HSE predicts that CaLaCuTeS₂ [Cmcm] has a calculated least direct gap of 1.46 eV, a calculated band gap with spin-orbit coupling of 1.40 eV and a calculated least direct gap with spin-orbit coupling of 1.40 eV. r²SCAN gives Pd₂InSn [Imma] a permittivity at 633 nm (ε1) of -2.7 and a permittivity at 633 nm (ε2) of 24. r²SCAN predicts that ZrCo4Rh [F-43m] has a shear modulus of 76.3 GPa, a Young's modulus of 203 GPa, a Poisson ratio of 0.33, a density of 9.21 g/cm³, a hydrostatic bulk modulus of 203 GPa and a universal anisotropy index of 0.00. r2SCAN with HSE06 band edges gives an interstitial H atom in BaInGaF₆ [P3m1] a transition level above valence band (+1/-1) of 2.23 eV and a transition level below conduction band (+1/-1) of 2.58 eV. r²SCAN predicts that Sc₃PtGaAl₂Ge₂ [Amm2] has a volume of 17.4 Å³ per atom. r²SCAN gives SrCaZnAsP [Cmc21] an isochoric specific heat at 298 K of 0.393 J/(g K). r2SCAN shifted to the HSE06 gap + spin-orbit coupling predicts that LaHPo [P6̄m2] has a calculated onset above band gap of 0.42 eV, an onset of direct absorption at 10 per μm of 2.47 eV, a direct absorption at 589 nm of 1.9 per μm and an efficiency of an ideal solar cell 0.5 μm thick by direct absorption of 15.9 %. r2SCAN+rVV10 gives ordered RbZnSb₀.₅As₀.₅ [P6̄m2] a volume of 30.4 Å³ per atom. r²SCAN predicts that BiZn2IrO8 [Cmmm] has a net magnetic moment of 0.00 μB per atom. r2SCAN + spin-orbit coupling gives conduction electrons in Ag₂HgSiO₄ [Fmm2] (remark: The undoped crystal's own electrons and holes change the coefficient by 10 μV/K or more up to 10¹⁹ per cm³ at 300 K, up to 10¹⁹ at 600 K and up to 10²⁰ at 900 K, and the second set's often at heavier doping and lower temperature too. Those values hang on the gap, and on giving electrons and holes the same relaxation time. r2SCAN usually makes a gap too narrow. HSE06 gives these bands a gap of 1.09 eV) a Seebeck coefficient at 600 K (doping 1e+18 per cm³) of -85 μV/K, a Seebeck coefficient at 600 K (doping 1e+19 per cm³) of -91 μV/K and a Seebeck coefficient at 600 K (doping 1e+20 per cm³) of -87 μV/K. r²SCAN predicts that Sc₂MgB₆ [P6/mmm] has a bulk modulus of 182 GPa. MACE-MPA-0 (machine-learned potential) predicts that CsK4LiBi2 [P3m1] (remark: without LO-TO splitting) has a highest zone-center phonon frequency of 277 cm⁻¹. r²SCAN predicts that Nd₃B₂N₄ [Immm] has a resistivity times mean free path along worst axis of 73.8 ×10⁻¹⁶ Ω m². r2SCAN+rVV10 gives Al₂Ge₂S₇ [Imm2] a calculated band gap of 1.77 eV. HSE predicts that normal spinel MgAl₂O₄ (ε_biax = -1% in the (110) plane) has a calculated band gap of 7.28 eV. r²SCAN predicts that Pb2Cu2S2F3 [P4/nmm] (remark: the magnetic order is undecided) has a net magnetic moment of 0.07 μB per atom. r²SCAN predicts that substitutional Si on the Al site (site 1 of 2) in YNi₂Al₃ [P6/mmm] (1 in every 18 substituted) has a lattice constant a of 8.952 Å, a lattice constant c of 4.037 Å, a mean distance from the doped site to its 8 nearest neighbours of 2.565 Å and a change in volume per atom of -0.707 %. r²SCAN gives Nb₁₂IrPt₃ [Pmmm] a formation energy of -0.47 eV per atom. r2SCAN+rVV10 gives Pb₃Se₂S [Immm] a field gradient Vzz (Se) of -0.92 ×10²¹ V/m², a field gradient's asymmetry (Se) of 0.39, a field gradient Vzz (S) of 0.78 ×10²¹ V/m², a field gradient's asymmetry (S) of 0.39, a quadrupole coupling size (S) of 1.30 MHz and a highest NQR line (S) of 0.667 MHz. r²SCAN predicts that FeRu₃ [Pmmn] (remark: metallic, and in good metals electrons carry most of the heat) has a bulk over shear modulus of 1.91, a longitudinal sound speed of 6.34 km/s, a transverse sound speed of 3.52 km/s, a mean sound speed of 3.92 km/s, a Debye temperature of 495 K and a minimum lattice thermal conductivity of 1.3 W/(m K). r2SCAN with the coupling to phonons predicts that NbSi₂P₄ [R3m] (spin-orbit: if heavy) has a Sommerfeld coefficient γ in r2SCAN, with any correction for spin-orbit coupling of 13.18 mJ/(mol K²). r2SCAN+rVV10 gives FeRuS₂ [P4̄m2] an interband ε2 (3 eV) of 12 and an interband ε2 (5 eV) of 2.8. r2SCAN+rVV10 gives the rhombohedral Bi₄Se₃(0001)/orthorhombic SrCaSn(001) interface a shortest distance across of 2.66 Å and an interface dipole of 2.44 eV. r²SCAN gives a (101̄1)-oriented phenakite-type Li₂BeF₄ surface (Be-terminated, with Li beneath, from the bulk band edges) a surface ionization energy of 9.04 eV.